Computed values

r²SCANh gives ZrTi15O32 in P-4m2, No. 115 a volume of the unit cell of 551.5 Å³ and a number of formula units Z of 1.
optB86b-vdW predicts that W2SiS6 in P-3m1, No. 164 has a cell volume V (9 atoms) of 162.5 Å³.
PBEsol gives PdMg in R-3m, No. 166 a cell volume (hexagonal axes, Z = 3) of 96.36 Å³.
HSE06 predicts that Nb2Si in I4/mcm, No. 140 has a unit cell volume (Z = 4) of 193.6 Å³.
GFN1-xTB (tight binding) predicts that Si7C in P-43m, No. 215 has a unit cell volume (8 atoms) of 151.1 Å³.
PBEsol predicts that PtPdGeSi in Pmc2_1, No. 26 has a volume of the unit cell (Z = 2) of 122.9 Å³.
PET-MAD-S 1.6 (machine-learned potential) gives cubic PZO a unit cell volume of 71.82 Å³, a number of atoms in the cell of 5 and a volume per atom of 14.36 Å³.
LDA gives BaSrZrTiO6 in Pmmm, No. 47 a unit cell volume of 129.4 Å³ and a number of formula units Z of 1.
r2SCAN predicts that UGaAl in P6/mmm, No. 191 has a unit cell volume of 127.6 Å³ and a number of atoms in the cell of 6.
LDA gives Hf3MoRu2 in P4/mmm, No. 123 a unit cell volume of 98.79 Å³, a number of atoms in the cell of 6 and a volume per atom of 16.46 Å³.
r²SCAN+rVV10 gives Ta3WSe4S4 in R3m, No. 160 a unit cell volume (hexagonal axes, 36 atoms) of 740.9 Å³.
PBEsol gives layered LiMoO2 in R-3m, No. 166 a unit cell volume (hexagonal axes) of 105.4 Å³, a number of atoms in the cell of 12 and a volume per atom of 8.781 Å³.
LDA gives bcc barium a unit cell volume of 107.7 Å³ and a number of atoms in the cell of 2.
PBE0 predicts that CaZn(CO3)2 in P-421m has a cell volume V (Z = 2) of 242.0 Å³ and a volume per atom of 12.10 Å³.
r2SCAN gives PdRuF6 in R-3 a volume of the conventional unit cell (hexagonal axes) of 314.6 Å³ and a number of formula units Z of 3.
r2SCAN predicts that Sr3LaWN5 in P2_1/c, No. 14 has a unit-cell volume (Z = 4) of 726.8 Å³ and a volume per atom of 18.17 Å³.
r2SCAN predicts that Na(N2H4)2(BH4) in Cc, No. 9 has a unit-cell volume (72 atoms) of 597.6 Å³.
r2SCAN gives LaCo4 in I4/mmm, No. 139 a volume of the unit cell (10 atoms) of 159.7 Å³.
r2SCAN predicts that Ag2CuF4 in Cmce has a volume of the unit cell of 382.2 Å³ and a number of formula units Z of 4.
r2SCAN gives Zr3Rh2AuAl3 in P-62m, No. 189 a cell volume V (9 atoms) of 158.9 Å³.
r2SCAN gives HfPt4Al3 in R-3m, No. 166 a unit cell volume (hexagonal axes) of 374.9 Å³ and a number of atoms in the cell of 24.
rigid-ion Morse (force field) predicts that GeTiO4 in Cmmm, No. 65 has a volume of the conventional unit cell (Z = 2) of 119.1 Å³ and a volume per atom of 9.925 Å³.
r2SCAN predicts that PrVGe3 in P6_3/mmc, No. 194 has a volume of the conventional unit cell (10 atoms) of 194.5 Å³.
r²SCAN+D3(BJ) predicts that VCu8 in I4/mmm (remark: not the ground state) has a cell volume V of 209.3 Å³, a number of atoms in the cell of 18 and a volume per atom of 11.63 Å³.